DFT results

With r2SCAN, we obtain for Cr2Rh2N [R-3m] a mean Bader basin volume (Cr) of 8.9 Å³, a mean Bader basin volume (Rh) of 15.4 Å³ and a mean Bader basin volume (N) of 8.9 Å³.
With r2SCAN, we obtain for SrNi3Au2 [P6/mmm] a mean Bader basin volume (Sr) of 17.1 Å³, a mean Bader basin volume (Ni) of 14.8 Å³ and a mean Bader basin volume (Au) of 20.4 Å³.
Calculations on CuPO3F·2H2O [P2_1/c] with r2SCAN+U+rVV10 yield a mean Bader basin volume (Cu) of 10.2 Å³, a mean Bader basin volume (H) of 1.6 Å³, a mean Bader basin volume (P) of 2.8 Å³, a mean Bader basin volume (O) of 16.0 Å³ and a mean Bader basin volume (F) of 15.6 Å³.
With r2SCAN, we obtain for BaPtZnSn2 [P4/nmm] a mean Bader basin volume (Ba) of 26.4 Å³, a mean Bader basin volume (Pt) of 27.7 Å³, a mean Bader basin volume (Zn) of 20.0 Å³ and a mean Bader basin volume (Sn) of 25.1 Å³.